First-principles data

MACE-MPA-0 (machine-learned potential) run on Sc2PbSb in Cmcm finished: bulk modulus = 59 GPa